At the r²SCAN level, Mg4Ir2GaSi in P-6m2 shows a mean Bader charge on magnesium atoms of 1.55 e, a mean Bader charge on iridium atoms of -3.19 e, a mean Bader charge on gallium atoms of 0.03 e and a mean Bader charge on silicon atoms of 0.15 e.

At the r2SCAN+rVV10 level, VSe2 (vanadium diselenide) in Cmce shows a mean Bader charge on vanadium atoms of 1.36 e and a mean Bader charge on selenium atoms of -0.68 e.

At the r2SCAN+rVV10 level, Y2TeS in R3m shows a mean Bader charge on yttrium atoms of 1.63 e, a mean Bader charge on tellurium atoms of -1.40 e and a mean Bader charge on sulfur atoms of -1.86 e.

According to r2SCAN+U, Rb3Li2NpCl9 in P-3m1 has a mean Bader charge on rubidium atoms of 0.89 e, a mean Bader charge on lithium atoms of 0.91 e, a mean Bader charge on neptunium atoms of 2.33 e and a mean Bader charge on chlorine atoms of -0.76 e.

At the r²SCAN level, SrCuTeF in P4/nmm shows a mean Bader charge on strontium atoms of 1.61 e, a mean Bader charge on copper atoms of 0.22 e, a mean Bader charge on tellurium atoms of -0.96 e and a mean Bader charge on fluorine atoms of -0.88 e.

According to r²SCAN, Na2MgB4N4H20 in I41/a has a mean Bader charge on sodium atoms of 0.90 e, a mean Bader charge on magnesium atoms of 1.72 e, a mean Bader charge on boron atoms of 1.94 e, a mean Bader charge on nitrogen atoms of -1.54 e and a mean Bader charge on hydrogen atoms of -0.25 e.

At the r2SCAN+rVV10 level, BiSc4Te3 in I4/mmm shows a mean Bader charge on bismuth atoms of -1.64 e, a mean Bader charge on scandium atoms of 1.52 e and a mean Bader charge on tellurium atoms of -1.48 e.

According to r²SCAN, ScZn3P3 in P63/mmc has a mean Bader charge on scandium atoms of 1.74 e, a mean Bader charge on zinc atoms of 0.67 e and a mean Bader charge on phosphorus atoms of -1.25 e.

At the r2SCAN+rVV10 level, K2BaZn2Se4 in C2/m shows a mean Bader charge on potassium atoms of 0.82 e, a mean Bader charge on barium atoms of 1.42 e, a mean Bader charge on zinc atoms of 0.75 e and a mean Bader charge on selenium atoms of -1.14 e.

According to r²SCAN, HfSnF6 in C2/m has a mean Bader charge on hafnium atoms of 2.92 e, a mean Bader charge on tin atoms of 1.75 e and a mean Bader charge on fluorine atoms of -0.78 e.

At the r²SCAN level, Ba2Cu3AgAs4 in P-4m2 shows a mean Bader charge on barium atoms of 1.30 e, a mean Bader charge on copper atoms of 0.12 e, a mean Bader charge on silver atoms of -0.03 e and a mean Bader charge on arsenic atoms of -0.73 e.

At the r²SCAN level, CaNiGe2 in Immm shows a mean Bader charge on calcium atoms of 1.36 e, a mean Bader charge on nickel atoms of -0.48 e and a mean Bader charge on germanium atoms of -0.44 e.